Formula, Symmetry, Theory, Second-order elastic constant C45 [GPa], Second-order elastic constant C46 [GPa], Second-order elastic constant C56 [GPa]
AgSO4·H2O, P-1, DFT (r2SCAN), 3.5, -3.1, 6.9